| formula | space group | system | observed | functional | remark | result |
|---|---|---|---|---|---|---|
| orthorhombic Mg8B5N10I | Imma | - | - | DFT-r2SCAN | - | formation energy relative to the convex hull 13 meV per atom; energy of cohesion 5.03 eV/atom; density ρ 2.42 g/cm³; formation enthalpy with spin-orbit coupling -1.118 eV/atom |
| monoclinic Ni2Ir | C2/m | - | - | r²SCAN + spin-orbit coupling | - | MAE/V 24.1 MJ/m³; magneto-crystalline anisotropy energy E_MCA 1.8 meV per magnetic atom; anisotropy field B_a 82 T; hardness parameter κ 7.47; BH_max limit 108 kJ/m³; net spin magnetization 0.74 T |
| Ba(OH)Br | Pnma | F on O's site, in the growth that favours it most | - | r²SCAN with HSE06 band edges | - | formation energy at the VBM for charge state 0 3.39 eV; formation energy at the VBM for charge state -1 6.57 eV |
| trigonal EuGeSbO6 | P312 | - | - | DFT-r2SCAN | - | formation energy relative to the convex hull 0.0 meV per atom; energy of cohesion 5.01 eV/atom; density ρ 6.50 g/cm³; formation enthalpy with spin-orbit coupling -2.166 eV/atom |
| RbAgPbCl6 | P312 | - | - | DFT-HSE06 | - | calculated direct band gap 1.73 eV; calculated fundamental gap including spin–orbit effects 1.68 eV; calculated direct band gap with SOC 1.73 eV |
| MgTi2Au3 | P4/mmm | - | - | DFT-r2SCAN | doubtful | magnetic moment per atom 0.37 Bohr magnetons per atom |
| triclinic Gd3AuO6 | P-1 | T = 600 K | - | DFT-r2SCAN | - | force from third-order IFCs as % of that from second-order IFCs at classical thermal displacements 22; four-phonon percentage of the total scattering rate of heat-carrying phonons 14; tunnelling contribution as a percentage of thermal conductivity 15 |
| Li | Im-3m | - | shear modulus 4.3 GPa (bcc), Young's modulus 11.47 GPa, Poisson's ratio 0.359 (bcc), density 0.5326 g/cm³ (single crystal, 298 K), bulk modulus 11.6 GPa (300 K) | DFT-r2SCAN | - | modulus of rigidity 4.5 GPa; Young modulus 12.2 GPa; Poisson's ratio (μ) 0.34; density ρ 0.55 g/cm³; bulk modulus (K) 13.0 GPa; universal anisotropic index 12 |